DFT results

formula & symmetry & functional & result \\
\hline
SnRh$_{5}$ & Cmmm, no. 65 & HSE & unit cell volume (12 atoms) 172.9 Å³ \\
ThSi2-type barium digermanide & - & PET-MAD-S 1.6 (machine-learned potential) & unit cell volume (Z = 4) 335.7 Å³; volume per atom 27.97 Å³ \\
Nb2Pd & P4/nmm & optPBE-vdW & unit cell volume 103.8 Å³; number of formula units Z 2; volume per atom 17.30 Å³ \\
AgCu$_{3}$RbFr$_{3}$ & Fmmm, no. 69 & PET-MAD-S 1.6 (machine-learned potential) & unit cell volume 2630 Å³; number of formula units Z 8 \\